{"compound": "MgAu2In", "space_group": "Fm-3m", "method": "revTPSS", "unit cell volume [Å³]": 293.2, "number of formula units Z": 4}
{"compound": "Ni4Al3Ge", "space_group": "Im-3m", "method": "HSE06", "volume of the unit cell (16 atoms) [Å³]": 188.7, "volume per atom [Å³]": 11.79}
{"compound": "Mg3TiTa3N8", "space_group": "R-3m", "method": "r2SCAN", "conventional cell volume (hexagonal axes, Z = 3) [Å³]": 490.1}
{"compound": "LiEu2CuSb2 (lithium europium copper antimonide)", "space_group": "Pmmn", "method": "r2SCAN", "unit cell volume (12 atoms) [Å³]": 305.4, "volume per atom [Å³]": 25.45}